Calculated properties

Q: What does r2SCAN+U give for Co(VO)2(PO4)2·4H2O in P-1 (at 300 K)?
A: The κ$_{ph}$ ∥ c is 3.3 W/mK.

Q: What does DFT-r2SCAN give for Ge$_8$SnSi in No. 8?
A: The enthalpy of formation is 0.03 eV per atom.